First-principles data

We ran DFT (r2SCAN) on NbHf3CN3 [Pmm2, no. 25] and found that its volume of the conventional unit cell (Z = 1) is 92.80 Å³ and its volume per atom is 11.60 Å³. We ran DFT (r2SCAN) on In4BNP4 [R3m, no. 160] and found that its unit cell volume (hexagonal axes) is 622.4 Å³ and its number of atoms in the cell is 30. We ran r2SCAN+D3(BJ) on VSe5 [Cmcm, no. 63] and found that its unit cell volume is 569.0 Å³ and its number of atoms in the cell is 24. We ran SevenNet-0 (machine-learned potential) on Al2InAs3 [Cmc2_1, no. 36] and found that its unit cell volume is 609.8 Å³ and its number of atoms in the cell is 24. When WTi3Se3Te5 [P3m1, no. 156] is calculated with rev-vdW-DF2, the unit-cell volume (Z = 1) is 298.7 Å³. We ran DFT (PBEsol) on Tl2BiOF5 [I4mm] and found that its cell volume (Z = 2) is 348.5 Å³ and its volume per atom is 19.36 Å³. When FeBiO3 [I2_13, no. 199] is calculated with r2SCAN+U, the unit cell volume is 601.2 Å³, the number of atoms in the cell is 40 and the volume per atom is 15.03 Å³. We ran SevenNet-0 (machine-learned potential) on Mg2Hg5Se2Te5 [R3m] and found that its conventional cell volume (hexagonal axes) is 1431 Å³ and its number of atoms in the cell is 42. We ran DFT (PBEsol) on CeRbS2 [R-3m, no. 166] and found that its volume of the conventional unit cell (hexagonal axes, 12 atoms) is 340.3 Å³ and its volume per atom is 28.36 Å³. We ran DFT (PBEsol) on CuPt-ordered GaInSb2 and found that its volume of the unit cell (hexagonal axes) is 379.2 Å³ and its number of atoms in the cell is 12. We ran r2SCAN+rVV10 on SnAuBaTe3 [P2_1/m, no. 11] and found that its conventional cell volume is 399.7 Å³ and its number of atoms in the cell is 12. When Cu2Sr2SiGe3 [Pm, no. 6] is calculated with DFT (PBEsol), the unit-cell volume (8 atoms) is 158.3 Å³.